First-principles data

Compound; Symmetry; Case; Theory; Remark; Surface energy [J/m²]
A15 Ta₃Sb; -; (2 2 1) slab; PBEsol; -; 2.3
YNi₄As₂; No. 136; (0 0 1) slab, film thickness 7.5 Å; r²SCAN; -; 1.7
LiSr3TaO6; R-3c; (01-12) surface; r²SCAN; -; 1.1
AsSe₂; No. 12; (1 1 1) slab; r2SCAN+rVV10; -; 0.3
MgAlF5; Immm; (101) surface, ending in half a plane of AlF2 over F; r²SCAN; -; 0.8
Sr₂Ca₂Bi₂S; No. 139; (1 0 0) slab, film thickness 7.8 Å; HSE12; doubtful: it includes the strain energy of another functional's geometry; 0.7
SrLaAu₃; No. 63; (1 1 1) slab; PBEsol; -; 0.8
SrCaIn4Sb2As2; P21/m; (110) surface; r2SCAN+rVV10; -; 0.7
AgGaGeSe₄; No. 82; (1 0 5) slab; r2SCAN+rVV10; -; 0.5
LaZrSbO6; P312; (11-22) surface; r²SCAN; -; 1.1
ScAl3C3; P63/mmc; (10-12) surface, ending in half a plane of C over Al; r²SCAN; -; 2.3
Cd₄TeSeS₂; No. 121; (1 0 2) slab, terminated by Cd over Cd₂TeSeS₂; r2SCAN+rVV10; -; 0.5
Sr₂CaAg₂Al₇; No. 166; (101̄1) slab, terminated by half a plane of Ca over Al; r²SCAN; -; 0.8
PrPt₂Zn₄; No. 136; (2 2 1) slab; r²SCAN; -; 1.2
NiCuBi₂; No. 164; (112̄0) slab, ISPIN = 1; r²SCAN; -; 0.8
V₅Pd₂Au₄; No. 139; (1 1 0) slab; r²SCAN; -; 1.4
Cu₂GaBS₄; No. 33; (0 1 0) slab; r²SCAN; -; 0.5
PtS; P42/mmc; (001) surface, ending in half a plane of Pt over S; r²SCAN; -; 1.3
BaRh2In; R-3m; (10-10) surface, 6.7 Å film; LDA; -; 1.5
MoPd₃; No. 59; (0 1 1) slab; r²SCAN; -; 2.1
half-Heusler NbIrGe; -; (3 1 1) slab; r²SCAN; may be polar; 2.7
tetragonal lanthanum oxyfluoride; -; (1 0 0) slab, terminated by LaOF over LaOF; r²SCAN; -; 0.9
LuFeO₃; No. 185; (101̄0) slab; r²SCAN; -; 1.2
Au2Be; I4/mmm; (001) surface; r²SCAN; -; 0.8